Computed values

compound; space group; theory; small-sphere absorption in water over the 400–700 nm range [μm²/μm³]; small-sphere absorption in water over the 700–1350 nm range [μm²/μm³]
Tb10B2Br15; P-1, No. 2; r2SCAN+rVV10; 14; 8.5
Au2Ge3; P63/mmc, No. 194; DFT (r2SCAN); 12; 2.7
Mg2Ag5Al5; Pmmm, No. 47; DFT (r2SCAN); 11; 4.0
HfFeIr4Zn2; P4/mmm, No. 123; DFT (r2SCAN); 9.2; 3.1
La2Pt4In3Si; P-4m2, No. 115; DFT (r2SCAN); 23; 6.4
ZrCu3Zn9; C2/m, No. 12; DFT (r2SCAN); 15; 4.2
BaZr2Se4; Cmcm; r2SCAN+rVV10; 11; 8.1
SrRh4Si3; P4/mmm, No. 123; DFT (r2SCAN); 18; 6.7